First-principles data

Formula	Symmetry	Method	Result
KGePo3	P-1	r²SCAN+rVV10	average net Bader charge per K atom 0.80 e; average net Bader charge per Ge atom 0.20 e; average net Bader charge per Po atom -0.33 e
AgPbSF	P4/nmm	r2SCAN meta-GGA	average net Bader charge per Ag atom 0.33 e; average net Bader charge per Pb atom 1.40 e; average net Bader charge per S atom -0.93 e; average net Bader charge per F atom -0.80 e
Fe3Co5	Im-3m	r2SCAN meta-GGA	average net Bader charge per Fe atom 0.26 e; average net Bader charge per Co atom -0.16 e
Rb3TiCl4F2	I4/mmm	r²SCAN+U+rVV10	average net Bader charge per Rb atom 0.88 e; average net Bader charge per Ti atom 2.05 e; average net Bader charge per Cl atom -0.79 e; average net Bader charge per F atom -0.77 e